Calculated properties

Formula	Symmetry	Case	Theory	Remark	Result
rhombohedral ordered YGa1.5Al1.5	R-3m, #166	(10-11) face, 10.4 Å thick film	MS0	doubtful: it includes the strain energy of another functional's geometry	specific surface energy 1.04 J/m^2
RbTl2InBr4	P2/m	-	HSE06 hybrid DFT	-	calculated band gap 2.52 eV
cubic PbS (100)/tetragonal Ga2AsP (100) [zincblende (110)] stack	-	-	r2SCAN+rVV10	-	ideal work of separation 0.448 J/m^2; closest atomic contact across the interface 2.34 Å; interface dipole (ID) -0.888 eV
tetragonal AlBiTeCl4	I-4, #82	-	r2SCAN+rVV10	-	effective mass of electrons in the (001) plane 2.0 m_0; electron mass parallel to the c-axis 3.2 m_0
monoclinic ordered ZrSe0.5S1.5	C2/m, #12	-	r2SCAN with spin–orbit coupling	The undoped crystal's own electrons and holes change the coefficient by 10 μV/K or more up to 10¹⁹ per cm³ at 900 K, and the second set's often at heavier doping and lower temperature too. Those values hang on the gap, and on giving electrons and holes the same relaxation time. r2SCAN usually makes a gap too narrow. HSE06 gives these bands a gap of 1.26 eV	intrinsic σ/τ at 600 K 0.0020 ×10¹⁸ per Ω m s; intrinsic σ/τ at 900 K 0.065 ×10¹⁸ per Ω m s
rhombohedral In4BSb2As3	R3m, #160	-	PET-OMAD-S (machine-learned potential)	without LO-TO splitting	highest Γ-point phonon frequency 537 cm-1
Y2Co5Ge4	Fmmm	-	r2SCAN meta-GGA	-	net spin moment 0.00 μB per atom
ZnP2O6	Cc	-	r2SCAN meta-GGA	-	shear elastic modulus 17 GPa; modulus of elasticity in tension 44 GPa
RhIn2	Cmc21	+3% uniaxial strain along [001], other dimensions held	GGA-PBEsol	-	calculated band gap 0.00 eV
GaAl2N3	I-4m2	at 1.5 GPa	r2SCAN meta-GGA	-	lowest zone-centre optic mode frequency (negative when imaginary) 218.9 cm-1; κl,avg (300 K) 137.4 W/m-K; κph(300 K) perpendicular to the c axis 163.8 W/m-K; average lattice thermal conductivity of the isotopically pure crystal at 300 K 144.4 W/m-K
tetragonal BiCa4AsO	I4mm, #107	-	HSE06 with spin–orbit coupling	-	σaa/τ at zero doping and T = 600 K 1.4e-05 ×10¹⁸ per Ω m s; σaa/τ at zero doping and T = 900 K 0.0017 ×10¹⁸ per Ω m s; ratio of c-axis electrical conductivity to relaxation time at 600 K without doping 2.2e-06 ×10¹⁸ per Ω m s; ratio of c-axis electrical conductivity to relaxation time at 900 K without doping 0.00028 ×10¹⁸ per Ω m s
WMoRu4Rh2	Amm2	on the lattice of WMoRu4Ag2	DFT-LDA	-	average DOS within approximately ±0.2 eV of the Fermi level 0.695 states/eV per atom